DFT results

PdSm2BaO5 (space group P4/mbm) (temperature: 300) was studied in r2SCAN, where its r2SCAN Boltzmann-transport lattice thermal conductivity κl along the best-conducting direction at room temperature equals 3.63 W m⁻¹ K⁻¹, its mean κ_lat at room temperature with no phonon–isotope scattering (r2SCAN phonon BTE) equals 3.27 W m⁻¹ K⁻¹, its 4ph scattering rate Γ_4ph normalised by the total rate for heat-carrying modes at room temperature (BTE with r2SCAN force constants) equals 10 % and its phonon mean free path at which the normalized cumulative κL reaches 0.5 (BTE with r2SCAN, T = 300 K) equals 11.5 nm.
BaZrB2O6 (space group R-3) (temperature: 300) was studied in r2SCAN, where its r2SCAN Boltzmann-transport lattice thermal conductivity κl along the best-conducting direction at room temperature equals 2.54 W m⁻¹ K⁻¹, its 300 K lattice thermal conductivity (LTC) in the lowest-κ direction from r2SCAN Boltzmann transport calculations equals 1.24 W m⁻¹ K⁻¹, its ratio of maximum to minimum directional lattice thermal conductivity at room temperature from the Boltzmann transport equation with the r2SCAN functional equals 2.05, its mean κ_lat at room temperature with no phonon–isotope scattering (r2SCAN phonon BTE) equals 2.14 W m⁻¹ K⁻¹ and its r2SCAN BTE mode-averaged phonon linewidth normalized by frequency at room temperature equals 5.3 %.
Within r2SCAN, Li2B2Se5 (space group Cmme) (temperature: 300) is found to have a r2SCAN Boltzmann-transport lattice thermal conductivity κl along the best-conducting direction at room temperature of 0.97 W m⁻¹ K⁻¹, a 300 K lattice thermal conductivity (LTC) in the lowest-κ direction from r2SCAN Boltzmann transport calculations of 0.71 W m⁻¹ K⁻¹, a ratio of maximum to minimum directional lattice thermal conductivity at room temperature from the Boltzmann transport equation with the r2SCAN functional of 1.37, a mean κ_lat at room temperature with no phonon–isotope scattering (r2SCAN phonon BTE) of 0.89 W m⁻¹ K⁻¹, a r2SCAN BTE mode-averaged phonon linewidth normalized by frequency at room temperature of 4.8 % and a wave-like tunneling fraction of the lattice thermal conductivity at room temperature from the Boltzmann transport equation with r2SCAN of 17 %.
Within r2SCAN, PtSO4 (space group C2/c) is found to have a r2SCAN Boltzmann-transport lattice thermal conductivity κl along the best-conducting direction at room temperature of 16.26 W m⁻¹ K⁻¹, a phonon mean free path at which the normalized cumulative κL reaches 0.5 (BTE with r2SCAN, T = 300 K) of 74.4 nm, a mean κ_lat at room temperature with no phonon–isotope scattering (r2SCAN phonon BTE) of 13.68 W m⁻¹ K⁻¹ and a 4ph scattering rate Γ_4ph normalised by the total rate for heat-carrying modes at room temperature (BTE with r2SCAN force constants) of 16 %.
GaCaF5 (space group C2/c) (temperature: 300) was studied in r2SCAN, where its r2SCAN Boltzmann-transport lattice thermal conductivity κl along the best-conducting direction at room temperature equals 3.32 W m⁻¹ K⁻¹, its 300 K lattice thermal conductivity (LTC) in the lowest-κ direction from r2SCAN Boltzmann transport calculations equals 2.00 W m⁻¹ K⁻¹, its ratio of maximum to minimum directional lattice thermal conductivity at room temperature from the Boltzmann transport equation with the r2SCAN functional equals 1.66, its mean κ_lat at room temperature with no phonon–isotope scattering (r2SCAN phonon BTE) equals 2.72 W m⁻¹ K⁻¹, its r2SCAN BTE mode-averaged phonon linewidth normalized by frequency at room temperature equals 6.2 % and its wave-like tunneling fraction of the lattice thermal conductivity at room temperature from the Boltzmann transport equation with r2SCAN equals 24 %.
Within r2SCAN, CeSr2O4 (space group Pbam) is found to have a r2SCAN Boltzmann-transport lattice thermal conductivity κl along the best-conducting direction at room temperature of 8.10 W m⁻¹ K⁻¹, a phonon mean free path at which the normalized cumulative κL reaches 0.5 (BTE with r2SCAN, T = 300 K) of 35.1 nm, a mean κ_lat at room temperature with no phonon–isotope scattering (r2SCAN phonon BTE) of 6.29 W m⁻¹ K⁻¹ and a 4ph scattering rate Γ_4ph normalised by the total rate for heat-carrying modes at room temperature (BTE with r2SCAN force constants) of 6 %.
Within r2SCAN, Sc2CaS4 (space group Pnma) (temperature: 300) is found to have a r2SCAN Boltzmann-transport lattice thermal conductivity κl along the best-conducting direction at room temperature of 5.37 W m⁻¹ K⁻¹, a mean κ_lat at room temperature with no phonon–isotope scattering (r2SCAN phonon BTE) of 3.35 W m⁻¹ K⁻¹, a 4ph scattering rate Γ_4ph normalised by the total rate for heat-carrying modes at room temperature (BTE with r2SCAN force constants) of 13 % and a phonon mean free path at which the normalized cumulative κL reaches 0.5 (BTE with r2SCAN, T = 300 K) of 12.6 nm.
MgCd(CO3)2 (space group P-1) (temperature: 300) was studied in r2SCAN, where its r2SCAN Boltzmann-transport lattice thermal conductivity κl along the best-conducting direction at room temperature equals 3.69 W m⁻¹ K⁻¹, its mean κ_lat at room temperature with no phonon–isotope scattering (r2SCAN phonon BTE) equals 3.10 W m⁻¹ K⁻¹, its 4ph scattering rate Γ_4ph normalised by the total rate for heat-carrying modes at room temperature (BTE with r2SCAN force constants) equals 10 % and its phonon mean free path at which the normalized cumulative κL reaches 0.5 (BTE with r2SCAN, T = 300 K) equals 15.9 nm.
Within r2SCAN, Au2MgO4 (space group C2/c) (temperature: 300) is found to have a r2SCAN Boltzmann-transport lattice thermal conductivity κl along the best-conducting direction at room temperature of 7.89 W m⁻¹ K⁻¹, a 300 K lattice thermal conductivity (LTC) in the lowest-κ direction from r2SCAN Boltzmann transport calculations of 5.23 W m⁻¹ K⁻¹, a ratio of maximum to minimum directional lattice thermal conductivity at room temperature from the Boltzmann transport equation with the r2SCAN functional of 1.51, a mean κ_lat at room temperature with no phonon–isotope scattering (r2SCAN phonon BTE) of 6.16 W m⁻¹ K⁻¹, an average frequency-normalised phonon broadening at room temperature at the r2SCAN level of 2.2 % and a wave-like tunneling fraction of the lattice thermal conductivity at room temperature from the Boltzmann transport equation with r2SCAN of 5 %.
lithium niobate-type TiMgO3 was studied in r2SCAN, where its r2SCAN Boltzmann-transport lattice thermal conductivity κl along the best-conducting direction at room temperature equals 12.74 W m⁻¹ K⁻¹, its phonon mean free path at which the normalized cumulative κL reaches 0.5 (BTE with r2SCAN, T = 300 K) equals 31.2 nm, its mean κ_lat at room temperature with no phonon–isotope scattering (r2SCAN phonon BTE) equals 12.72 W m⁻¹ K⁻¹ and its 4ph scattering rate Γ_4ph normalised by the total rate for heat-carrying modes at room temperature (BTE with r2SCAN force constants) equals 4 %.
Lu2O2S (space group P-3m1) (temperature: 300) was studied in r2SCAN, where its r2SCAN Boltzmann-transport lattice thermal conductivity κl along the best-conducting direction at room temperature equals 17.05 W m⁻¹ K⁻¹, its mean κ_lat at room temperature with no phonon–isotope scattering (r2SCAN phonon BTE) equals 15.12 W m⁻¹ K⁻¹, its 4ph scattering rate Γ_4ph normalised by the total rate for heat-carrying modes at room temperature (BTE with r2SCAN force constants) equals 5 % and its phonon mean free path at which the normalized cumulative κL reaches 0.5 (BTE with r2SCAN, T = 300 K) equals 55.9 nm.
Within r2SCAN, CsScO2 (space group Pna21) (temperature: 300) is found to have a r2SCAN Boltzmann-transport lattice thermal conductivity κl along the best-conducting direction at room temperature of 1.28 W m⁻¹ K⁻¹, a mean κ_lat at room temperature with no phonon–isotope scattering (r2SCAN phonon BTE) of 1.21 W m⁻¹ K⁻¹, a 4ph scattering rate Γ_4ph normalised by the total rate for heat-carrying modes at room temperature (BTE with r2SCAN force constants) of 21 % and a phonon mean free path at which the normalized cumulative κL reaches 0.5 (BTE with r2SCAN, T = 300 K) of 1.2 nm.
Within r2SCAN, huntite-type SmAl3B4O12 (temperature: 300) is found to have a r2SCAN Boltzmann-transport lattice thermal conductivity κl along the best-conducting direction at room temperature of 10.41 W m⁻¹ K⁻¹, a mean κ_lat at room temperature with no phonon–isotope scattering (r2SCAN phonon BTE) of 10.46 W m⁻¹ K⁻¹, a 4ph scattering rate Γ_4ph normalised by the total rate for heat-carrying modes at room temperature (BTE with r2SCAN force constants) of 7 %, a phonon mean free path at which the normalized cumulative κL reaches 0.5 (BTE with r2SCAN, T = 300 K) of 23.1 nm, a κL along a at room temperature (BTE, r2SCAN) of 10.41 W m⁻¹ K⁻¹ and a κL along b at room temperature (r2SCAN, phonon BTE) of 10.41 W m⁻¹ K⁻¹.
H-LaBO3 (space group P21/m) (temperature: 300) was studied in r2SCAN, where its r2SCAN Boltzmann-transport lattice thermal conductivity κl along the best-conducting direction at room temperature equals 3.15 W m⁻¹ K⁻¹, its 300 K lattice thermal conductivity (LTC) in the lowest-κ direction from r2SCAN Boltzmann transport calculations equals 1.77 W m⁻¹ K⁻¹, its ratio of maximum to minimum directional lattice thermal conductivity at room temperature from the Boltzmann transport equation with the r2SCAN functional equals 1.78, its mean κ_lat at room temperature with no phonon–isotope scattering (r2SCAN phonon BTE) equals 2.51 W m⁻¹ K⁻¹, its r2SCAN BTE mode-averaged phonon linewidth normalized by frequency at room temperature equals 5.7 % and its wave-like tunneling fraction of the lattice thermal conductivity at room temperature from the Boltzmann transport equation with r2SCAN equals 15 %.
PtPrSb (space group F-43m) (temperature: 300) was studied in r2SCAN, where its r2SCAN Boltzmann-transport lattice thermal conductivity κl along the best-conducting direction at room temperature equals 2.07 W m⁻¹ K⁻¹, its mean κ_lat at room temperature with no phonon–isotope scattering (r2SCAN phonon BTE) equals 2.07 W m⁻¹ K⁻¹, its 4ph scattering rate Γ_4ph normalised by the total rate for heat-carrying modes at room temperature (BTE with r2SCAN force constants) equals 17 % and its phonon mean free path at which the normalized cumulative κL reaches 0.5 (BTE with r2SCAN, T = 300 K) equals 40.9 nm.
SnCs2SbAs (space group C2/m) (temperature: 300) was studied in r2SCAN, where its r2SCAN Boltzmann-transport lattice thermal conductivity κl along the best-conducting direction at room temperature equals 0.68 W m⁻¹ K⁻¹, its mean κ_lat at room temperature with no phonon–isotope scattering (r2SCAN phonon BTE) equals 0.43 W m⁻¹ K⁻¹, its 4ph scattering rate Γ_4ph normalised by the total rate for heat-carrying modes at room temperature (BTE with r2SCAN force constants) equals 16 % and its phonon mean free path at which the normalized cumulative κL reaches 0.5 (BTE with r2SCAN, T = 300 K) equals 7.7 nm.
ScBiO3 (space group R3c) was studied in r2SCAN, where its r2SCAN Boltzmann-transport lattice thermal conductivity κl along the best-conducting direction at room temperature equals 3.54 W m⁻¹ K⁻¹, its phonon mean free path at which the normalized cumulative κL reaches 0.5 (BTE with r2SCAN, T = 300 K) equals 38.3 nm and its mean κ_lat at room temperature with no phonon–isotope scattering (r2SCAN phonon BTE) equals 3.41 W m⁻¹ K⁻¹.